Simulation summary

Q: What does r2SCAN+rVV10 give for TlHg2AlCl4 (P1)?
A: The formation energy is -1.2 eV atom⁻¹.

Task: estimate the DFT-PBEsol result for ordered Ba₀.₅Sr₀.₅Mg₂Ti₂O₇ (Cm).
Answer: formation energy -3.0 eV atom⁻¹